{"compound": "amorphous Hf45Si28Mg18Ti9 oxide", "method": "r2SCAN+rVV10", "remark": "a learned potential made the glass", "minimum thermal conductivity at 300 K (Cahill-Pohl model) [W m⁻¹ K⁻¹]": 0.98, "Cahill–Pohl κ_min(T → ∞) [W m⁻¹ K⁻¹]": 1.1, "longitudinal sound velocity vl [km s⁻¹]": 5.06, "S-wave velocity [km s⁻¹]": 2.72}